Crystal  Symmetry  Case  Theory  Result  lab value
MoPd2O6  P4_2/mnm, no. 136  -  hybrid DFT (HSE06)  computed Eg^dir 1.12 eV  -
Na2O  Fm-3m  -  r2SCAN+D3  computed Eg^dir 2.74 eV  -
ScYBrCl2  C2/m, no. 12  -  hybrid DFT (HSE06)  computed Eg^dir 1.29 eV; computed band gap in the presence of spin-orbit coupling 1.14 eV  -
BiCa3Br3  Pm-3m, no. 221  -  hybrid DFT (HSE06)  computed Eg^dir 2.40 eV; computed band gap in the presence of spin-orbit coupling 1.88 eV; computed direct gap Eg,dir with spin-orbit coupling included 1.88 eV  -
CuRbCl4  C2/c, no. 15  -  hybrid DFT (HSE06)  computed Eg^dir 1.88 eV; computed band gap in the presence of spin-orbit coupling 1.85 eV  -
Pd2GeP2Se  P-1, no. 2  -  hybrid DFT (HSE06)  computed Eg^dir 0.63 eV  -
C14H13NO6  P-1, no. 2  -  hybrid DFT (HSE06)  computed Eg^dir 2.48 eV; computed band gap in the presence of spin-orbit coupling 2.45 eV  -
Ag2CaSe2  P-3m1, no. 164  -  DFT (r2SCAN)  computed Eg^dir 1.04 eV  -
UHSBr  R3m, no. 160  -  hybrid DFT (HSE06)  computed Eg^dir 2.70 eV  -
UCuRbTe3  Cmcm, no. 63  -  hybrid DFT (HSE06)  computed Eg^dir 1.77 eV  -
Ba3Li4As4  Immm, no. 71  -  DFT (r2SCAN)  computed Eg^dir 0.34 eV  -
PuSrN2  R-3m, no. 166  -  hybrid DFT (HSE06)  computed Eg^dir 1.16 eV  -
CaC2-III  -  -  hybrid DFT (HSE06)  computed Eg^dir 4.14 eV; D_calc 2.19 g cm⁻³; energy relative to competing phases 95 meV per atom  density = 2.17 g/cm³ (III, X-ray density)
TiPdF6  R-3, no. 148  -  hybrid DFT (HSE06)  computed Eg^dir 4.15 eV  -
VSb3P4O16  Pm, no. 6  -  r2SCAN+U  computed Eg^dir 1.47 eV; computed band gap in the presence of spin-orbit coupling 1.38 eV  -
SrCeAs2O8  I-4, no. 82  -  hybrid DFT (HSE06)  computed Eg^dir 2.88 eV; computed band gap in the presence of spin-orbit coupling 2.72 eV; computed direct gap Eg,dir with spin-orbit coupling included 2.75 eV  -
LiMoO2  P-1  -  hybrid DFT (HSE06)  computed Eg^dir 2.08 eV; D_calc 6.15 g cm⁻³; energy relative to competing phases 5 meV per atom  -
C14H18Br2N2Pd  P-1, no. 2  -  r2SCAN+rVV10  computed Eg^dir 2.52 eV  -
Pa2Ni3O8  C2/m, no. 12  -  hybrid DFT (HSE06)  computed Eg^dir 4.00 eV; computed band gap in the presence of spin-orbit coupling 3.85 eV  -
RuZnLiNa3O6  C2, no. 5  -  hybrid DFT (HSE06)  computed Eg^dir 0.63 eV  -
BiMgO2F  P21/m  -  DFT (r2SCAN)  computed Eg^dir 4.28 eV; computed band gap in the presence of spin-orbit coupling 3.92 eV  -
Nb6Mn3O11  P-3m1, no. 164  -  hybrid DFT (HSE06)  computed Eg^dir 1.68 eV  -
Ca3B2O6  R-3c, no. 167  -  GW (G₀W₀@r2SCAN)  computed Eg^dir 7.94 eV; VBM quasiparticle weight Z 0.80; QP renormalization factor Z_CBM 0.86  -
HgGaSbTe  R3m  -  hybrid DFT (HSE06)  computed Eg^dir 0.14 eV  -
omeiite (OsAs2)  Pnnm  on the r2SCAN structure  r2SCANh  computed Eg^dir 1.57 eV  -
MoZnTeO6  P2_12_12, no. 18  -  hybrid DFT (HSE06)  computed Eg^dir 4.33 eV  -
Tl3La2CeS6  C2/m  -  hybrid DFT (HSE06)  computed Eg^dir 2.87 eV  -
K2NiPd2O6  C2/m  -  hybrid DFT (HSE06)  computed Eg^dir 2.82 eV  -
Ag6Si2O7  P2/c, no. 13  -  hybrid DFT (HSE06)  computed Eg^dir 1.76 eV; computed band gap in the presence of spin-orbit coupling 1.44 eV  -
Bi12SiO20  I23, no. 197  -  hybrid DFT (HSE06)  computed Eg^dir 3.90 eV; computed band gap in the presence of spin-orbit coupling 3.23 eV  band gap = 3.25 eV (sillenite, single crystal)
UNa4S5  I4/m, no. 87  -  hybrid DFT (HSE06)  computed Eg^dir 2.13 eV; computed band gap in the presence of spin-orbit coupling 1.70 eV; computed direct gap Eg,dir with spin-orbit coupling included 1.77 eV  -
Cs2SF6  P-3m1, no. 164  -  hybrid DFT (HSE06)  computed Eg^dir 5.27 eV; computed band gap in the presence of spin-orbit coupling 4.96 eV  -